Simulation summary

When KRbNa2ZrS3Se (space group Cm) is calculated with GGA-PBEsol, the directionally averaged long-wavelength refractive index is 1.748.